DFT results

Compound, Space group, Method, Result
MgCoSb6, P-3m1, r²SCAN+rVV10, volume of the unit cell (8 atoms) 201.6 Å³; volume per atom 25.20 Å³
Cu3Au-type Ni3Pt, -, DFT-PBEsol, cell volume (Z = 1) 46.63 Å³
Al4Co3, "C2/m, monoclinic", DFT-PBEsol, cell volume V (14 atoms) 192.7 Å³
Ga2CuEu, "Cmcm, orthorhombic", MACE-MPA-0 (machine-learned potential), unit-cell volume 318.8 Å³; number of atoms in the cell 16
cubic antiperovskite Sr3SiO, -, optPBE-vdW, unit cell volume 129.7 Å³; number of atoms in the cell 5
CoNaC, "Cmce, orthorhombic", DFT-r2SCAN, conventional cell volume (24 atoms) 337.0 Å³; volume per atom 14.04 Å³
PbHg3S2Se2, Fmm2, DFT-PBEsol, conventional cell volume 932.0 Å³; number of atoms in the cell 32
Ba2ZrVO6, I4/mmm, r²SCAN+U, unit cell volume 270.6 Å³; number of atoms in the cell 20
ordered PdSi0.75Ge0.25, "Pm, monoclinic", DFT-PBEsol, cell volume V 119.2 Å³; number of atoms in the cell 8
Sc4O3Se2S, C2, DFT-PBE, conventional cell volume 339.4 Å³; number of formula units Z 2
Au8In2SnPbSb4, Cmmm, SevenNet-l3i5 (machine-learned potential), volume of the conventional unit cell (Z = 2) 782.0 Å³
AlCu2La, "R-3m, rhombohedral", PBEsol+D3(BJ), "cell volume V (hexagonal axes, Z = 3) 218.5 Å³; volume per atom 18.21 Å³"
Sn2Pb3S5, "C2/m, monoclinic", PET-OMat-S (machine-learned potential), unit cell volume 524.3 Å³; number of atoms in the cell 20; volume per atom 26.22 Å³
NbZrN2, "P-1, triclinic", DFT-r2SCAN, volume of the conventional unit cell (Z = 2) 90.57 Å³; volume per atom 11.32 Å³
zinc-blende silicon carbide, -, PW91, unit cell volume (Z = 4) 84.33 Å³
NbZr2S3Te3, "P3m1, trigonal", r²SCAN+D3(BJ), cell volume 226.2 Å³; number of formula units Z 1